| Crystal | Symmetry | System | Method | Remark | Result |
|---|---|---|---|---|---|
| antifluorite Mg₂Si | - | nitrogen substitutional on silicon | r²SCAN with HSE06 band edges | - | (+1/0) defect level above the top of the valence band 0.45 eV; (+1/0) defect level below the bottom of the conduction band 0.11 eV |
| sinnerite (Cu₆As₄S₉) | - | sulfur self-interstitial | hybrid DFT (HSE06) | further charges may be stable | (0/-2) defect level above the top of the valence band 0.75 eV; (0/-2) defect level below the bottom of the conduction band 0.36 eV |
| TlLaGeSe₄ | Pbca | aluminum substitutional on germanium | r²SCAN+rVV10 with HSE06 band edges | - | (+1/0) defect level above the top of the valence band 0.02 eV; (+1/0) defect level below the bottom of the conduction band 1.97 eV; (0/-1) defect level above the top of the valence band 0.21 eV; (0/-1) defect level below the bottom of the conduction band 1.78 eV |
| parawollastonite (CaSiO₃) | P2₁/c | lithium substitutional on calcium, Wyckoff position 4e at (0.03, 0.12, 0.25) | DD-RSH-CAM | further charges may be stable | (0/-1) defect level above the top of the valence band 2.88 eV; (0/-1) defect level below the bottom of the conduction band 6.24 eV |
| BaAgSF | P4/nmm | nitrogen substitutional on sulfur | hybrid DFT (HSE06) | - | (+1/0) defect level above the top of the valence band 0.43 eV; (+1/0) defect level below the bottom of the conduction band 2.09 eV; (0/-1) defect level above the top of the valence band 1.34 eV; (0/-1) defect level below the bottom of the conduction band 1.18 eV |
| Ba4Zr3O10 | I4/mmm | Ba vacancy, site 4e at 0 0 0.3 | r²SCAN with HSE06 band edges | further charges may be stable | (+2/-1) defect level above the top of the valence band 0.30 eV; (+2/-1) defect level below the bottom of the conduction band 4.38 eV; (-1/-2) defect level above the top of the valence band 0.86 eV; (-1/-2) defect level below the bottom of the conduction band 3.83 eV |
| monoclinic ZrO2 | P21/c | F on O's site next to La on Zr's site | hybrid DFT (HSE06) | - | (+1/0) defect level above the top of the valence band 0.53 eV; (+1/0) defect level below the bottom of the conduction band 4.68 eV |
| Ga₇BN₈ | Cm | carbon substitutional on nitrogen, crystallographic site 4b, atomic coordinates (0.08, 0.28, 0.53) | hybrid DFT (HSE06) | - | (0/-1) defect level above the top of the valence band 1.10 eV; (0/-1) defect level below the bottom of the conduction band 2.33 eV |
| HgGa₄As₄Se | R3m | lanthanum substitutional on mercury | r²SCAN+rVV10 with HSE06 band edges | - | (+1/0) defect level above the top of the valence band 0.98 eV; (+1/0) defect level below the bottom of the conduction band 0.00 eV |
| WMoTe₂Se₂ | P6̄m2 | niobium substitutional on tungsten | DD-RSH-CAM | - | (0/-1) defect level above the top of the valence band 0.07 eV; (0/-1) defect level below the bottom of the conduction band 0.97 eV |
| coesite (SiO₂) | - | interstitial lithium atom | r²SCAN with HSE06 band edges | further charges may be stable | (+1/0) defect level above the top of the valence band 6.33 eV; (+1/0) defect level below the bottom of the conduction band 1.38 eV |
| Al₃BC₃ | P6₃cm | aluminum vacancy, Wyckoff site 6c, atomic coordinates 0.35, 0, 0.89 | r²SCAN with HSE06 band edges | further charges may be stable | (+3/-1) defect level above the top of the valence band 0.68 eV; (+3/-1) defect level below the bottom of the conduction band 1.90 eV; (-1/-2) defect level above the top of the valence band 1.14 eV; (-1/-2) defect level below the bottom of the conduction band 1.43 eV; (-2/-3) defect level above the top of the valence band 1.59 eV; (-2/-3) defect level below the bottom of the conduction band 0.99 eV |
| CdSnF₆ | R3̄ | antimony substitutional on tin | hybrid DFT (HSE06) | - | (+1/0) defect level above the top of the valence band 5.32 eV; (+1/0) defect level below the bottom of the conduction band 0.94 eV; (0/-1) defect level above the top of the valence band 5.33 eV; (0/-1) defect level below the bottom of the conduction band 0.92 eV |
| okayamalite (Ca₂SiB₂O₇) | - | oxygen vacancy, 8f lattice site located at 0.08, 0.18, 0.81 | DD-RSH-CAM | further charges may be stable | (+2/0) defect level above the top of the valence band 5.17 eV; (+2/0) defect level below the bottom of the conduction band 4.61 eV; (0/-1) defect level above the top of the valence band 7.89 eV; (0/-1) defect level below the bottom of the conduction band 1.90 eV; (-1/-2) defect level above the top of the valence band 8.08 eV; (-1/-2) defect level below the bottom of the conduction band 1.70 eV |
| Y₂MoO₃(SeO₃)₃ | P1̄ | oxygen vacancy, on the 2i (0.04, 0.19, 0.39) site | DD-RSH-CAM | further charges may be stable | (+2/+1) defect level above the top of the valence band 2.64 eV; (+2/+1) defect level below the bottom of the conduction band 2.74 eV; (+1/0) defect level above the top of the valence band 2.97 eV; (+1/0) defect level below the bottom of the conduction band 2.40 eV |
| CaZrV2O8 | I-4m2 | Ho on Ca's site | r²SCAN with HSE06 band edges | further charges may be stable; 4f levels left out | (+1/0) defect level above the top of the valence band 3.51 eV; (+1/0) defect level below the bottom of the conduction band 0.47 eV |